Computed values

formula & space group & functional & result \\
\hline
BiTl & P4/mmm & r2SCAN & unit cell volume 63.60 Å³; number of formula units Z 1 \\
Ca$_{3}$SrO$_{4}$ & Cmmm & HSE06 & unit cell volume (16 atoms) 234.2 Å³; volume per atom 14.64 Å³ \\